{"compound": "Ac5Sn2O12 (actinium tin oxide)", "space_group": "C2/m", "method": "r²SCAN", "nearest neighbours (Sn–O) [Å]": 2.05, "nearest neighbours (Ac–O) [Å]": 2.50}
{"compound": "GaGeSb", "space_group": "P-3m1", "method": "r2SCAN+rVV10", "states at the Fermi level [per eV per atom]": 0.054}